Simulation summary

r2SCAN gives La8Al (I4/mmm, #139) a R at λ = 450 nm of 74 %, a R at λ = 550 nm of 74 %, a R at λ = 633 nm of 73 % and a R at λ = 650 nm of 73 %. r2SCAN predicts that C4GeSi7 (P3m1, #156) has an atomic volume of 14 Å^3/atom.